[DFT-LDA] gray tin (tin): conventional cell volume (8 atoms) = 269.5 Å³
[PET-OMat-S (machine-learned potential)] monoclinic In4AlPAs4 [Cm]: conventional cell volume = 554.3 Å³, number of atoms in the cell = 20, volume per atom = 27.72 Å³
[GGA-PBEsol] LiCaMg2 [P4/mmm]: conventional cell volume = 100.7 Å³, number of atoms in the cell = 4
[vdW-DF-cx] PtNiSi2 [Pmn21]: conventional cell volume = 109.8 Å³, number of atoms in the cell = 8
[DFT-LDA] hexagonal HgCdS2 [P6_3mc]: conventional cell volume = 196.8 Å³, number of formula units Z = 2
[HISS+SOC] monoclinic V10CuAu [C2/m]: conventional cell volume (Z = 2) = 316.0 Å³
[r2SCAN+U] orthorhombic Fe9Ti3O16 [Pnnm]: conventional cell volume = 619.4 Å³, number of atoms in the cell = 56
[PET-MAD-S 1.6 (machine-learned potential)] trigonal In2Ga3AlN6 [P3m1]: conventional cell volume = 150.8 Å³, number of formula units Z = 1
[r²SCAN] LaIn2NC2 [P-3m1]: conventional cell volume (6 atoms) = 91.30 Å³, volume per atom = 15.22 Å³
[r2SCAN+D3(BJ)-ATM] rhombohedral TiNbCuAl3 [R3m]: conventional cell volume (hexagonal axes, 18 atoms) = 267.9 Å³
[GGA-PBE] triclinic MgZnO2 [P-1]: conventional cell volume = 158.3 Å³, number of atoms in the cell = 16, volume per atom = 9.894 Å³
[GGA-PBE] cubic LaRh3Si [Pm-3m]: conventional cell volume = 93.00 Å³, number of atoms in the cell = 5